- WO3 (Pnma), partner: Pd(001): r2SCAN+rVV10 r2SCAN+rVV10 work of adhesion Wad with Pd(001) 1.02 J m⁻²